[r2SCAN meta-GGA] Ti₆MnRh₅ [Cmmm, no. 65]: total spin moment = 0.38 μB per formula unit
[r2SCAN meta-GGA] NaRh₂H₆ [Fm3̄m, no. 225]: total spin moment = 0.00 μB per formula unit
[r²SCAN+rVV10] Ba₃Sb₂B₄Se₁₀ [C2, no. 5]: total spin moment = 0.00 μB per formula unit
[r2SCAN meta-GGA] FeIr₇ [Fm3̄m, no. 225]: total spin moment = 0.00 μB per formula unit